First-principles data

We ran DFT-r2SCAN on TiNi2Cu [I4/mmm] and found that its interband ε$_2$ at 0.5 eV is 2.1, its interband ε$_2$ at 0.75 eV is 8.0, its interband ε$_2$ at 1 eV is 27, its interband ε$_2$ at 1.25 eV is 38, its interband ε$_2$ at 1.5 eV is 30 and its interband ε$_2$ at 2 eV is 32. We ran r2SCAN+rVV10 on La$_8$Sb$_5$Se [I$\bar{4}$] and found that its G-modulus is 29.4 GPa, its elastic modulus is 75.8 GPa, its Poisson ratio (ν) is 0.29, its mass density is 6.79 g/cm³, its incompressibility K is 60.0 GPa and its universal elastic anisotropy index is 0.36. We ran r2SCAN+rVV10 on Sr$_3$In$_2$O$_5$Br$_2$ [I4/mmm] and found that its energy above the hull (EAH) is 49 meV/atom, its atomization energy per atom is 4.79 eV per atom and its mass density is 5.58 g/cm³. We ran DFT-HSE06 on the (100) surface of CaCo4In6 [I-42m] (9.9 Å film) and found that its net magnetization is 0.63 μB per atom.